DFT results

At the r²SCAN level, InTi on a-ZrO2 (remark: a learned potential made the glass; this method failed a lab check: effective work function on HfO₂) shows an effective work function of 3.75 eV.
At the r²SCAN level, a neutral N vacancy (site 3 of 4) in HfZr6N7 (C2/m) (28-atom cell, from the pure elements) shows a defect formation energy of 3.5 eV.